Calculated properties

DFT (LDA) predicts that tetragonal NiCuSn4 [P4/mmm, #123] has a volume of the conventional unit cell of 121.9 Å³, a number of atoms in the cell of 6 and a volume per atom of 20.32 Å³.

DFT (r2SCAN) gives tetragonal BaIrIn3 [I4mm, #107] a unit cell volume (Z = 2) of 268.7 Å³.